First-principles data

Formula, Symmetry, Method, Result
In2AlGaPAs3, R3m, MACE-MPA-0 (machine-learned potential), unit-cell volume (hexagonal axes) 617.2 Å³; number of formula units Z 3
SnSi3C2Ge2, P3m1, revPBE+D3(BJ), unit-cell volume 133.3 Å³; number of formula units Z 1
ZnRhIn2, P4/mmm, DFT (LDA), unit-cell volume (Z = 1) 67.00 Å³
epsilon1-Cu3Ge, Pmmn, DFT-PBEsol, unit-cell volume 98.02 Å³; number of formula units Z 2
Cu3MgSi4O12, Pmma, r2SCAN+U, unit-cell volume (40 atoms) 457.6 Å³; volume per atom 11.44 Å³
Mg5Pd2, P6_3/mmc, DFT-r2SCAN, unit-cell volume 528.6 Å³; number of atoms in the cell 28
Sr3AlO, Pm-3m, DFT-r2SCAN, unit-cell volume (Z = 1) 138.5 Å³
ZrCoRhSi2, I-4m2, DFT-r2SCAN, unit-cell volume (Z = 2) 143.5 Å³; volume per atom 14.35 Å³